DFT results

Compound, Symmetry, Theory, Result
CaGeO3, "R-3c, rhombohedral", r2SCAN, magnetic moment 0.00 μB per atom
P4_2/nmc HfO2 (001)/Cmc2_1 Ca3Ti2O7 (100) junction, -, r²SCAN+rVV10, interface separation energy 1.17 J/m^2; minimum atom–atom distance between film and substrate 2.02 Å; interfacial dipole 2.97 eV